Calculated properties

With r²SCAN, we obtain for Ag₅YS₄ (space group Immm) an EFG V_zz (Y) of 1.99 ×10²¹ V/m² and an EFG asymmetry (Y) of 0.59.
Calculations on Ca3AuN (space group Pm-3m) with r²SCAN yield a calculated VBM–CBM gap of 0.00 eV.
With PET-MAD-S 1.6+D3(BJ) (machine-learned potential), we obtain for YBaSe₂F (space group P4/mmm) a B_0 of 59 GPa.
Calculations on PaK₃Ge₂O₈ (space group P-3m1) with r²SCAN yield a heat of formation of -2.40 eV per atom.
With HSE06, we obtain for the (0001) surface of Ag3NSeO3 (space group R3c) (ending in half a plane of Ag over Se, from the bulk band edges) a surface EA of 4.35 eV.
Calculations on Zr2Ir2Zn (space group Immm) with r²SCAN yield a Drude plasma frequency of 3.93 eV, an rms electron group velocity at E_F of 3.50 ×10⁵ m/s, a resistivity–mean free path product (ρλ) of 12.7 ×10⁻¹⁶ Ω m², a min. plasma freq. of 3.05 eV, a ħω_p (max) of 4.85 eV and a ρλ product along the best axis of 8.96 ×10⁻¹⁶ Ω m².
Calculations on wurtzite MgSe (space group P6₃mc) with r²SCAN yield a heat of formation of -1.48 eV per atom. Measurements on MgSe (phase not stated) find a formation enthalpy of -272.9 kJ/mol.
With r²SCAN, we obtain for FePd15Sn4 (space group P4/mmm) an average Bader volume of Fe of 11.0 Å³, an average Bader volume of Pd of 16.1 Å³ and an average Bader volume of Sn of 15.5 Å³.
With r²SCAN, we obtain for Ga₂Ir₂CoMnTi₂ (space group P-4m2) a CIELAB lightness L* of 73, an a* (CIELAB colour) of 0.00, a b* (CIELAB color) of -4 and a C* (CIELAB color) of 4.
With r²SCAN, we obtain for VRu (space group Pmma) a number of electrons in occupied 3d states per V atom of 3.8, a band center ε_3d − E_F of occupied V states of -2.51 eV, a number of electrons in occupied 4d states per Ru atom of 7.3 and a band center ε_4d − E_F of occupied Ru states of -3.18 eV.
With r2SCAN with spin–orbit coupling, we obtain for Hg3AsS4Cl (space group P63mc) a valence-band spin splitting Δ_v of 7 meV and an energy separation of the spin-split conduction bands of 3 meV.
With r2SCAN+rVV10, we obtain for Na3VO2(HIO6)·5H2O (space group P-1) a m_e* of 33.00 m0.
With LDA, we obtain for a (001) film of Se (slab thickness of about 11 Å) an electronic density of states near the Fermi level (within about 0.2 eV) of 0.364 states/eV per atom.
Calculations on SnAgY (space group P6₃mc) with r²SCAN yield a calculated energy gap including spin-orbit interaction of 0.00 eV.
Calculations on NaSmSe2 (space group R-3m) with r2SCAN+rVV10 yield an EFG V_zz (Na) of -0.04 ×10²¹ V/m², an EFG asymmetry (Na) of 0.00, a modulus of the sodium nuclear quadrupole coupling e²Qq/h of 0.100 MHz, a highest Na NQR frequency of 0.050 MHz, an EFG V_zz (Se) of -0.04 ×10²¹ V/m² and an EFG asymmetry (Se) of 0.00.
Calculations on V5Cr (space group Cmmm) with r2SCAN with spin–orbit coupling yield a spin-only magnetisation of 0.11 T.
Calculations on Co₅(HPO₄)₂(PO₄)₂·4H₂O (space group C2/c) with r2SCAN+U shifted to the HSE06 gap yield a long-wavelength refractive index of 1.68, a high-frequency relative permittivity of 2.81, a real part of the complex refractive index at 589 nm of 1.69, a long-wavelength refractive-index anisotropy of 0.006, a 589 nm birefringence of 0.006 and an Abbe number (ν_d) of 62.
Calculations on the (100) surface plane of BaMnO₄B (space group Pnma) (top layer a half layer of O, then B) with r2SCAN+U yield a Δz of surface O (positive away from the slab center) of -0.44 Å.
Calculations on BiSeO (space group I4/mmm) with PBEsol yield a mean atomic volume of 20.2 Å^3/atom.
With r2SCAN+rVV10, we obtain for MoSn₂Se₂Te₄ (space group P3m1) a mean atomic volume of 26.9 Å^3/atom.
Calculations on amorphous As38Sb23Te39 with r2SCAN+rVV10 (remark: a learned potential made the glass; this method failed its lab check; its conductivities tend to be low) yield a thermal conductivity at room temperature from Allen-Feldman theory of 0.140 W m-1 K-1 and a heat diffusivity at room temperature of 0.111 mm²/s.
Calculations on YGdSe₂F₂ (space group P4mm) with r²SCAN yield a heat of formation of -3.17 eV per atom.
Calculations on Li5H4F (space group R-3m) with r²SCAN yield an energy above the hull (EAH) of 7 meV/atom, a cohesive energy of 2.81 eV per atom and a D_calc of 1.19 g/cm^3.
With r²SCAN, we obtain for pyrochlore Sn₂Nd₂O₇ a square root of the per-axis mean-square displacement (MSD) of Nd at 0 K of 0.033 Å, a square root of the per-axis mean-square displacement (MSD) of Sn at 0 K of 0.029 Å and a square root of the per-axis mean-square displacement (MSD) of O at 0 K of 0.054 Å.
With r²SCAN, we obtain for Ag₂LaF₆ (space group C2/m) a net spin moment of 0.11 μ_B/atom.
Calculations on Am₂BaSi₂S₈ (space group Cc) with r²SCAN yield an average Bader volume of Ba of 27.2 Å³, an average Bader volume of Am of 20.9 Å³, an average Bader volume of Si of 5.4 Å³ and an average Bader volume of S of 30.4 Å³.
With r²SCAN, we obtain for Al₂Au₈Cu₃ (space group C2/m) a N(E_F) with SOC of 0.34 per eV per atom.
With r²SCAN, we obtain for AlInCa₂F₈ (space group P2/m) a calculated smallest valence-to-conduction band separation at the same k-point of 2.85 eV.
With r²SCAN, we obtain for InNa₅S₄ (space group P2₁/m) a highest longitudinal-optic (LO) polar mode frequency of 342 cm^-1.
With r2SCAN+rVV10, we obtain for ZrU₂S₆ (space group C2/m) an energy above the hull (EAH) of 87 meV/atom, a cohesive energy of 5.76 eV per atom and a D_calc of 5.43 g/cm^3.
With HSE06 with spin–orbit coupling, we obtain for electrons in InBr₃ (space group C2/m) a maximum PF/τ at room temperature with a Seebeck coefficient of at least 100 μV/K in magnitude of 5.2 ×10¹⁰ W/(m K² s).
Calculations on GeTe (space group R-3m) with r2SCAN+rVV10 yield a Drude plasma frequency of 0.90 eV, an rms electron group velocity at E_F of 3.85 ×10⁵ m/s, a resistivity–mean free path product (ρλ) of 248 ×10⁻¹⁶ Ω m², a min. plasma freq. of 0.72 eV, a ħω_p (max) of 0.97 eV and a ρλ product along the best axis of 223 ×10⁻¹⁶ Ω m².